DFT results

compound & system & functional & mean phonon energy ħω for hole capture at q = +1 [meV] & classical barrier for nonradiative hole capture in charge state +1 [eV] \\
\hline
ZnO (zinc(II) oxide) & Ir(Zn) defect & HSE06 & 42 & 0.00 \\